First-principles data

| crystal | symmetry | system | functional | single-axis r.m.s. atomic displacement √⟨u²⟩ of Te at T = 298 K (r2SCAN with van der Waals correction) [angstrom] |
|---|---|---|---|---|
| KTaTe2 | R3m | element: Te | r2SCAN+rVV10, harmonic | 0.086 |